Within DFT-r2SCAN, TiTa2Co4RuB2 [P4/mbm, tetragonal] is found to have a total magnetic moment of 3.85 μB per formula unit. IrNi5 [Cm, monoclinic] was studied in vdW-DF, where its net magnetic moment equals 3.45 μB per formula unit. Within r2SCAN+rVV10, CsAuH4 [I4/mcm, tetragonal] is found to have a net moment per formula unit of 0.00 μB. Fe2Co5Si [P4/mmm, tetragonal] was studied in DFT-r2SCAN, where its total magnetic moment equals 14.41 μB per formula unit. Within DFT-r2SCAN, Fe2NiP [I-4, tetragonal] is found to have a total magnetic moment per formula unit of 4.81 μB. Within DFT-r2SCAN, SnSi5 [P3m1, trigonal] is found to have a magnetic moment per formula unit of 0.00 μB. Within DFT-PBE, Zr4VSi3 [I4/mcm, tetragonal] is found to have a net magnetic moment of 0.00 μB/formula unit. NaMn2SbSe [P4mm, tetragonal] was studied in DFT-r2SCAN, where its total spin moment equals 0.00 μB/formula unit.